DFT results

1. ScNbRu2 in No. 225: linear response in PBEsol electron-phonon coupling parameter λel-ph 0.07
2. BaPtSb in No. 194: linear response in PBEsol electron-phonon coupling parameter λel-ph 0.85
3. Lu2Rh3Ge in R-3m: linear response in PBEsol electron-phonon coupling parameter λel-ph 0.53
4. LiScIrSn in No. 216: linear response in PBEsol electron-phonon coupling parameter λel-ph 0.39
5. HfNbCN in No. 123: linear response in PBEsol electron-phonon coupling parameter λel-ph 0.77
6. Mg2Ir3Ge in No. 164: linear response in PBEsol electron-phonon coupling parameter λel-ph 0.11
7. Zr3Bi in No. 223: linear response in PBEsol electron-phonon coupling parameter λel-ph 1.47
8. Ra2PbBi2 in No. 71: linear response in PBEsol electron-phonon coupling parameter λel-ph 0.89
9. fluorite-type ScH2: linear response in r2SCAN electron-phonon coupling parameter λel-ph 0.31
10. Tc2BH in No. 194: linear response in r2SCAN electron-phonon coupling parameter λel-ph 0.25